{"compound": "Ga4MnMgSe8", "space_group": "P-4, no. 81", "method": "r2SCAN+rVV10", "mean Bader effective charge Q_B of Mg [e]": 1.64, "mean Bader effective charge Q_B of Mn [e]": 1.13, "mean Bader effective charge Q_B of Ga [e]": 1.08, "mean Bader effective charge Q_B of Se [e]": -0.88}
{"compound": "MnGa4O8", "space_group": "C2/m", "method": "r2SCAN", "volume [Å3/atom]": 11}
{"compound": "Ni9ScSr2", "space_group": "R-3m, no. 166", "method": "r2SCAN", "magnetic moment at the Sr site [Bohr magnetons]": -0.04, "magnetic moment at the Sc site [Bohr magnetons]": -0.13}
{"compound": "Y2ScNi", "space_group": "Pnma", "method": "r2SCAN", "volume-normalized absorption cross section of a small nanosphere in water (400–700 nm) [μm²/μm³]": 17, "volume-normalized absorption cross section of a small nanosphere in water (700–1350 nm) [μm²/μm³]": 5.6}